Formula, Space group, Functional, Remark, Result
Pt12In3Al, P4/mmm, r²SCAN, -, volume of the conventional unit cell 253.0 Å³; number of formula units Z 1
Sr3Pd2Ga9, Immm, r²SCAN, -, volume of the conventional unit cell 563.1 Å³; number of formula units Z 2; volume per atom 20.11 Å³
Rb2Si4O9, P21/m, r²SCAN, -, volume of the conventional unit cell 534.9 Å³; number of formula units Z 2; volume per atom 17.83 Å³
LaRh2Pt3, Cmmm, vdW-DF2, -, volume of the conventional unit cell (12 atoms) 243.0 Å³
Rh2CoSb, I4/mmm, r²SCAN, -, volume of the conventional unit cell 116.5 Å³; number of atoms in the cell 8
Fe2CoPt3Ni2, Pmm2, PBE, -, volume of the conventional unit cell (8 atoms) 105.0 Å³
HfS2, Fd-3m, r²SCAN, doubtful, volume of the conventional unit cell (Z = 16) 1102 Å³
MnSiP2, I-42d, r²SCAN+rVV10, -, volume of the conventional unit cell (16 atoms) 310.2 Å³
Mg4Ag5Bi, P4/mmm, PBEsol, -, volume of the conventional unit cell (Z = 1) 189.1 Å³; volume per atom 18.91 Å³
NaYSiSe4, P2_1, r²SCAN+rVV10, -, volume of the conventional unit cell (Z = 2) 352.4 Å³
Zn4Fe4Rh3SiO16, P-1, HSE06, -, volume of the conventional unit cell (Z = 1) 296.0 Å³; volume per atom 10.57 Å³
Ba4P2S, Fd-3m, PET-OMAD-S (machine-learned potential), -, volume of the conventional unit cell 2290 Å³; number of formula units Z 8